Calculated properties

Task: estimate the r2SCAN result for Ga₂RuLa (space group Pnma).
Answer: convex hull distance ΔE_hull 0.0 meV per atom, cohesive energy per atom 4.62 eV/atom, total density of states (TDOS) at EF 0.21 per eV per atom, bare linear specific-heat coefficient γb 2.00 mJ/(mol K²) and crystal density 7.92 g/cm³

Q: What does r2SCAN+rVV10 give for amorphous Si74Y26 oxynitride with 58% N (remark: a learned potential made the glass)?
A: The phonon contribution to the entropy at 300 K is 1.66 k_B per atom and the zero-point energy per atom is 97.3 meV per atom.

Task: estimate the r2SCAN+rVV10 result for PdAgSbTe₃ (space group Pnma).
Answer: convex hull distance ΔE_hull 64 meV per atom, cohesive energy per atom 3.16 eV/atom, total density of states (TDOS) at EF 0.15 per eV per atom, bare linear specific-heat coefficient γb 2.16 mJ/(mol K²), crystal density 7.48 g/cm³ and heat of formation with spin-orbit effects included -0.163 eV/atom

Task: estimate the r2SCAN result for GaIn₃Pd₄Ba₂ (space group P4̄m2).
Answer: convex hull distance ΔE_hull 59 meV per atom, cohesive energy per atom 3.71 eV/atom, total density of states (TDOS) at EF 0.56 per eV per atom, bare linear specific-heat coefficient γb 13.2 mJ/(mol K²) and crystal density 7.71 g/cm³

Task: estimate the r2SCAN result for Hf3Cu2Zn4 (space group C2/m).
Answer: convex hull distance ΔE_hull 51 meV per atom, cohesive energy per atom 3.86 eV/atom, total density of states (TDOS) at EF 0.75 per eV per atom, bare linear specific-heat coefficient γb 15.84 mJ/(mol K²), crystal density 10.66 g/cm³ and heat of formation with spin-orbit effects included -0.215 eV/atom

Task: estimate the r2SCAN result for La6AuIn (space group I4/mmm).
Answer: convex hull distance ΔE_hull 90 meV per atom, cohesive energy per atom 4.02 eV/atom, total density of states (TDOS) at EF 1.03 per eV per atom, bare linear specific-heat coefficient γb 19.44 mJ/(mol K²), crystal density 7.36 g/cm³ and heat of formation with spin-orbit effects included -0.343 eV/atom

Task: estimate the PBEsol result for AgMg2GaSe4 (space group I-42m).
Answer: lowest optical phonon frequency at Γ (imaginary shown as negative) 42.53 cm^-1, mean electronic dielectric constant ε∞ 6.502, isotropically averaged linear thermal expansion coefficient (TEC) at 300 K 4.211 ppm/K, Grüneisen parameter at 300 K 0.436, isobaric heat capacity Cp at T = 300 K 187.36 J/(mol K) and entropy at 298.15 K 297.60 J/(mol K)

Task: estimate the r2SCAN result for Pt₃LaP (space group I4mm).
Answer: convex hull distance ΔE_hull 33 meV per atom, cohesive energy per atom 5.98 eV/atom, total density of states (TDOS) at EF 0.46 per eV per atom, bare linear specific-heat coefficient γb 5.40 mJ/(mol K²), crystal density 13.68 g/cm³ and heat of formation with spin-orbit effects included -1.083 eV/atom

Task: estimate the r2SCAN result for TiSc (space group Pmma).
Answer: isotropically averaged linear thermal expansion coefficient (TEC) at 300 K 7.403 ppm/K, Grüneisen parameter at 300 K 0.875, isobaric heat capacity Cp at T = 300 K 48.88 J/(mol K) and entropy at 298.15 K 63.36 J/(mol K)

Q: What does r2SCAN+rVV10 give for Sn₃Te₂Se (space group P3̄m1)?
A: The convex hull distance ΔE_hull is 19 meV per atom, the cohesive energy per atom is 3.35 eV/atom, the total density of states (TDOS) at EF is 0.005 per eV per atom, the bare linear specific-heat coefficient γb is 0.078 mJ/(mol K²), the crystal density is 6.39 g/cm³ and the heat of formation with spin-orbit effects included is -0.317 eV/atom.

Task: estimate the r2SCAN result for Ir6Sn5B2 (space group P-62m).
Answer: heat capacity at constant volume (50 K) 107 J/(mol K), heat capacity at constant volume (100 K) 205 J/(mol K), heat capacity at constant volume (200 K) 270 J/(mol K), heat capacity at constant volume (298 K) 294 J/(mol K), heat capacity at constant volume (600 K) 316 J/(mol K) and heat capacity at constant volume (1000 K) 321 J/(mol K)

Task: estimate the r2SCAN result for AlYS₃ (space group Pnma).
Answer: heat capacity at constant volume (50 K) 21.0 J/(mol K), heat capacity at constant volume (100 K) 59.0 J/(mol K), heat capacity at constant volume (200 K) 98.5 J/(mol K), heat capacity at constant volume (298 K) 111.5 J/(mol K), heat capacity at constant volume (600 K) 121.0 J/(mol K) and heat capacity at constant volume (1000 K) 123.5 J/(mol K)

Q: What does r2SCAN give for Sn₆Fe₆Zr (space group P6/mmm)?
A: The convex hull distance ΔE_hull is 59 meV per atom, the cohesive energy per atom is 4.14 eV/atom, the total density of states (TDOS) at EF is 0.23 per eV per atom, the bare linear specific-heat coefficient γb is 7.0 mJ/(mol K²), the crystal density is 8.50 g/cm³ and the heat of formation with spin-orbit effects included is -0.040 eV/atom.

Q: What does r2SCAN+U give for FeScTeO6 (space group P42nm)?
A: The phonon entropy at 50 K is 5.4 J/(mol K), the phonon entropy at 100 K is 27.9 J/(mol K), the phonon entropy at 200 K is 89.1 J/(mol K), the phonon entropy at 298 K is 147.6 J/(mol K), the phonon entropy at 600 K is 279.0 J/(mol K) and the phonon entropy at 1000 K is 387.9 J/(mol K).

Task: estimate the r2SCAN result for IrBaB (space group Cmce).
Answer: convex hull distance ΔE_hull 0.0 meV per atom, cohesive energy per atom 5.65 eV/atom, total density of states (TDOS) at EF 0.34 per eV per atom, bare linear specific-heat coefficient γb 2.43 mJ/(mol K²), crystal density 8.74 g/cm³ and heat of formation with spin-orbit effects included -0.519 eV/atom

Q: What does r2SCAN give for Ru₃FeV₄ (space group Pmmm)?
A: The convex hull distance ΔE_hull is 57 meV per atom, the cohesive energy per atom is 5.53 eV/atom, the total density of states (TDOS) at EF is 0.98 per eV per atom, the bare linear specific-heat coefficient γb is 18.48 mJ/(mol K²) and the crystal density is 8.88 g/cm³.

Task: estimate the r2SCAN result for GaMoSc (space group Imma).
Answer: convex hull distance ΔE_hull 74 meV per atom, cohesive energy per atom 4.55 eV/atom, total density of states (TDOS) at EF 0.65 per eV per atom, bare linear specific-heat coefficient γb 4.62 mJ/(mol K²) and crystal density 6.63 g/cm³

Task: estimate the r2SCAN+rVV10 result for Ba₄Sb₃ (space group I4̄3d).
Answer: convex hull distance ΔE_hull 31 meV per atom, cohesive energy per atom 3.75 eV/atom, total density of states (TDOS) at EF 1.10 per eV per atom, bare linear specific-heat coefficient γb 18.06 mJ/(mol K²), crystal density 5.33 g/cm³ and heat of formation with spin-orbit effects included -1.290 eV/atom

Task: estimate the r2SCAN result for BiInSc₄O (space group Cmcm).
Answer: convex hull distance ΔE_hull 81 meV per atom, cohesive energy per atom 4.69 eV/atom, total density of states (TDOS) at EF 0.48 per eV per atom, bare linear specific-heat coefficient γb 7.91 mJ/(mol K²), crystal density 5.97 g/cm³ and heat of formation with spin-orbit effects included -1.302 eV/atom

Task: estimate the PBEsol+DMFT result for Cr₄SbP₇ (space group P1).
Answer: γel 15.72 mJ/(mol K²)

Task: estimate the PBEsol+DMFT result for the (110) Al₄NiRh₅ surface (space group P4/mmm) (4.2 Å film).
Answer: γel 27.91 mJ/(mol K²)

Task: estimate the PBEsol+DMFT result for Pt₃PdSi₄ (space group Pm).
Answer: γel 4.800 mJ/(mol K²)

Task: estimate the r2SCAN, harmonic, at constant volume result for Au₂BaSb₂ (space group P2₁/m).
Answer: harmonic vibrational heat capacity at 298 K calculated with r2SCAN 123.0 J/(mol K)

Q: What does r2SCAN give for Cu₆PdRh (space group P4/mmm)?
A: The convex hull distance ΔE_hull is 26 meV per atom, the cohesive energy per atom is 4.14 eV/atom, the total density of states (TDOS) at EF is 0.61 per eV per atom, the bare linear specific-heat coefficient γb is 11.44 mJ/(mol K²) and the crystal density is 9.99 g/cm³.

Task: estimate the r2SCAN result for Ag₆CaSr₅ (space group Immm).
Answer: convex hull distance ΔE_hull 62 meV per atom, cohesive energy per atom 2.59 eV/atom, total density of states (TDOS) at EF 0.83 per eV per atom, bare linear specific-heat coefficient γb 23.4 mJ/(mol K²) and crystal density 5.40 g/cm³

Task: estimate the r2SCAN result for YAgAl3 (space group I-4m2).
Answer: convex hull distance ΔE_hull 28 meV per atom, cohesive energy per atom 3.93 eV/atom, total density of states (TDOS) at EF 0.22 per eV per atom, bare linear specific-heat coefficient γb 2.55 mJ/(mol K²) and crystal density 4.71 g/cm³

Q: What does r2SCAN give for CaAg2Al2 (space group I4/mmm)?
A: The convex hull distance ΔE_hull is 62 meV per atom, the cohesive energy per atom is 3.24 eV/atom, the total density of states (TDOS) at EF is 0.47 per eV per atom, the bare linear specific-heat coefficient γb is 5.55 mJ/(mol K²) and the crystal density is 4.95 g/cm³.

Q: What does r2SCAN give for PbAlIrO6 (space group P-31c)?
A: The convex hull distance ΔE_hull is 56 meV per atom, the cohesive energy per atom is 4.94 eV/atom, the total density of states (TDOS) at EF is 0.08 per eV per atom, the bare linear specific-heat coefficient γb is 1.80 mJ/(mol K²), the crystal density is 8.49 g/cm³ and the heat of formation with spin-orbit effects included is -1.521 eV/atom.

Task: estimate the r2SCAN result for CrCuTlS₃ (space group P2₁/m).
Answer: convex hull distance ΔE_hull 41 meV per atom, cohesive energy per atom 3.69 eV/atom, total density of states (TDOS) at EF 0.34 per eV per atom, bare linear specific-heat coefficient γb 4.86 mJ/(mol K²), crystal density 5.68 g/cm³ and heat of formation with spin-orbit effects included -0.611 eV/atom

Task: estimate the r2SCAN result for AlMnSm₃S₇ (space group P6₃).
Answer: heat capacity at constant volume (50 K) 72 J/(mol K), heat capacity at constant volume (100 K) 163 J/(mol K), heat capacity at constant volume (200 K) 245 J/(mol K), heat capacity at constant volume (298 K) 271 J/(mol K), heat capacity at constant volume (600 K) 292 J/(mol K) and heat capacity at constant volume (1000 K) 296 J/(mol K)

Q: What does r2SCAN give for AlGaCo₄La₂ (space group P3̄m1)?
A: The convex hull distance ΔE_hull is 98 meV per atom, the cohesive energy per atom is 4.38 eV/atom, the total density of states (TDOS) at EF is 0.57 per eV per atom, the bare linear specific-heat coefficient γb is 10.80 mJ/(mol K²) and the crystal density is 6.45 g/cm³.

Q: What does r2SCAN+U give for Ni₂MgCuBa₂F₁₄ (space group P1̄)?
A: The convex hull distance ΔE_hull is 37 meV per atom, the total density of states (TDOS) at EF is 0.19 per eV per atom, the bare linear specific-heat coefficient γb is 9.2 mJ/(mol K²) and the crystal density is 4.91 g/cm³.